First-principles data

- Mg₂Be₂Se₃Te [No. 160]: GGA-PBEsol softest optical mode frequency at q = 0 (negative if unstable) 21.49 cm^-1
- potassium metazirconate [No. 62]: r2SCAN+rVV10 bulk elastic modulus 53 GPa
- NiCrAs₂(100) [No. 58], terminated by As over CrNi: r2SCAN meta-GGA avg. surface energy γs 1.52 J/m², mean surface stress (fxx + fyy)/2 (tension positive) 2.0 N/m
- Pm3̄m TiIr₃(110)/P4₂/mnm SnO₂(110) junction: r2SCAN+rVV10 shortest distance across the interface 1.89 Å, interface dipole potential -1.76 eV
- CuMgBaGe₂ [No. 119]: r2SCAN meta-GGA Bader volume averaged over Ba sites 25.9 Å^3, Bader volume averaged over Mg sites 6.9 Å^3, Bader volume averaged over Cu sites 18.8 Å^3, Bader volume averaged over Ge sites 29.6 Å^3
- BeZnTe₂ [No. 156]: r2SCAN shifted to the HSE06 gap with spin–orbit coupling index of refraction at 589 nm for light polarized perpendicular to the c-axis 2.81, real part of the refractive index for E ∥ c at 589 nm 2.90
- Pnma TiSi(001) on top of Pmc2₁ InGaN₂(010) [wurtzite (10-10)]: r2SCAN+rVV10 with HSE06 band edges (remark: this method failed a lab check: a barrier's change between two metals on one substrate) n-type Schottky barrier -0.33 eV, p-type Schottky barrier 1.92 eV
- C₁₂H₁₂ClNO₂S₃ [No. 2]: r2SCAN+rVV10 shifted to the HSE06 gap principal refractive index at 589 nm (42° from a) 1.59, principal refractive index at 589 nm (49° from a) 2.02, refractive index (589 nm, 43° from c) 2.67
- CaYPd2Ga2 [P-3m1]: r2SCAN meta-GGA Ga 4p orbital occupancy per atom 2.4, gallium 4p band centre (filled states only, Fermi level at zero) -2.21 eV
- strontium vanadate fluoride [No. 176]: r2SCAN meta-GGA rms atomic displacement of strontium per Cartesian direction at 0 K 0.042 Å, rms atomic displacement of vanadium per Cartesian direction at 0 K 0.039 Å, rms atomic displacement of oxygen per Cartesian direction at 0 K 0.065 Å, rms atomic displacement of fluorine per Cartesian direction at 0 K 0.074 Å
- SiSe2F5 [C2/m]: r2SCAN+rVV10 volume per atom 15.5 Å³/atom
- Al₂RhRu₂Ti [No. 65], uniaxial strain ε = -1.2% along [010]: r2SCAN meta-GGA softest optical mode frequency at q = 0 (negative if unstable) 139.2 cm^-1
- RbCeMnS3 [Cmcm]: HSE06 hybrid DFT computed VBM–CBM gap 3.07 eV
- F-43m ZnTe(110) on Cmc21 Si2N2O(100): r2SCAN+rVV10 with HSE06 band edges valence band lineup (ZnTe measured from Si₂N₂O) 2.01 eV, conduction band lineup (ZnTe measured from Si₂N₂O) -2.61 eV
- Zr3TlS [Cmcm]: r2SCAN meta-GGA bulk resistivity times mean free path along the axis where the product is largest 28.0 ×10⁻¹⁶ Ω m²
- ZnRhCo₂Sc₄ [No. 166]: r2SCAN meta-GGA shear modulus G 58.7 GPa, elastic modulus (E) 148 GPa, Poisson's coefficient ν 0.26, ρ_calc 5.81 g/cc, bulk modulus (K) 102 GPa, Ranganathan–Ostoja-Starzewski anisotropy index 0.01
- SnSrSe₃ [No. 14]: r2SCAN+rVV10 volume per atom 28.2 Å³/atom
- La4Ru4Si3Ge [I4mm], at 1.5 GPa: GGA-PBEsol DOS within ~0.4 eV of EF 0.692 states/eV per atom
- HgNa₂SiSSe₃ [No. 8]: HSE06 hybrid DFT average distance from the Na site to its 4 nearest neighbors 2.922 Å
- Pt₈YSr₃ [No. 160]: r2SCAN meta-GGA E_form -0.98 eV/atom
- Cs2W3Mo3Se3S3 [P-6]: r2SCAN+rVV10 magnetic moment per atom 0.00 μB/atom
- MgRu2Al10 [Cmcm]: r2SCAN meta-GGA real part ε1 of the complex permittivity for 633 nm light 11, ε2 at 633 nm 28
- calcium hafnium oxide [No. 99]: r2SCAN meta-GGA main component Vzz of the EFG tensor at Ca 2.39 ×10²¹ V/m², Ca quadrupolar asymmetry parameter ηQ 0.00, magnitude of the Ca quadrupole coupling constant 2.36 MHz, maximum calcium nuclear quadrupole resonance (NQR) frequency 0.506 MHz, main component Vzz of the EFG tensor at Hf 4.79 ×10²¹ V/m², Hf quadrupolar asymmetry parameter ηQ 0.00
- Ni₆MgSi₆ [No. 191]: r2SCAN meta-GGA shortest Si–Si bond length 2.34 Å, Ni–Si nearest-neighbor distance 2.36 Å, Mg–Si nearest-neighbor distance 2.63 Å
- Ti₆Bi₇YO₂₄ [No. 1]: r2SCAN meta-GGA magnetic moment per atom 0.00 μB/atom
- YZr9O20 [P1]: r2SCAN meta-GGA E_form -3.63 eV/atom
- Sc₂Y₂O(110) [No. 123]: r2SCAN+rVV10 surface formation energy 1.32 J/m²
- RuPbF₆ [No. 2]: r2SCAN meta-GGA average electron effective mass 9.50 mₑ
- PdTl₂Na₂O₆ [No. 12]: r2SCAN with spin–orbit coupling spin-splitting energy ΔE (VB) 0.00 meV, spin-splitting parameter α of the valence band 0.00 eV Å, spin-orbit-induced spin splitting in the conduction band 0.00 meV, spin-splitting strength α in the conduction band 0.00 eV Å
- CuPd₅Ti₂ [No. 139]: MACE-MPA-0 (machine-learned potential) elastic stiffness constant C44 86.02 GPa, νH 0.302, isotropic aggregate VP 5.431 km s⁻¹, speed of sound (shear waves, polycrystal) 2.891 km s⁻¹, Debye temperature derived from elastic moduli 392.0 K
- La8RuRh5 [I-4], 99Ru Mössbauer spectrum: r2SCAN meta-GGA Ru Mössbauer isomer shift with respect to ruthenium metal 0.18 mm/s, eQV_zz(Ru) -0.82 mm/s, main component Vzz of the EFG tensor at Ru -10.6 ×10²¹ V/m², Ru quadrupolar asymmetry parameter ηQ 0.00
- ZrTiCl6 [Fm-3m]: GGA-PBEsol (remark: not the ground state) Debye temperature derived from elastic moduli 341.9 K